DFT-PBE gives PbSSnTe (Pmm2) a unit cell volume of 127.7 Å³ and a number of atoms in the cell of 4.
LAK predicts that O₂SeSr₃ (P-3m1) has a conventional cell volume (6 atoms) of 130.2 Å³.
DFT-PBEsol predicts that B₂CuMo₂ (Immm) has a unit cell volume (Z = 2) of 103.2 Å³.
r2SCAN+U gives In₂O₇Ti₂ (Fd-3m) a volume of the unit cell of 985.6 Å³, a number of formula units Z of 8 and a volume per atom of 11.20 Å³.
PET-MAD-S 1.6 (machine-learned potential) gives AgCuIn₂Te₄ (I-4) a volume of the unit cell (Z = 2) of 514.1 Å³.
DFT-r2SCAN gives AgLiPbTe₂ (P3m1) a unit cell volume (5 atoms) of 142.4 Å³.
DFT-PBEsol gives Co₃Fe (R-3m) a volume of the conventional unit cell (hexagonal axes) of 127.0 Å³ and a number of atoms in the cell of 12.
DFT-r2SCAN predicts that AsHfRbS (Pmmn) has a conventional cell volume of 245.1 Å³ and a number of formula units Z of 2.
DFT-r2SCAN gives Cu₂Ga₂MgSr (P-3m1) a unit cell volume of 117.0 Å³, a number of atoms in the cell of 6 and a volume per atom of 19.50 Å³.
r2SCAN+rVV10 gives Au₃Ba₂Bi₅ (Ibam) a cell volume V of 1231 Å³, a number of formula units Z of 4 and a volume per atom of 30.77 Å³.
DFT-r2SCAN gives InPd₅Zn₄ (P4/mmm) a conventional cell volume of 146.2 Å³, a number of atoms in the cell of 10 and a volume per atom of 14.62 Å³.
HSE06+D3 gives N₂OZn₂Zr (P3m1) a cell volume (6 atoms) of 72.24 Å³.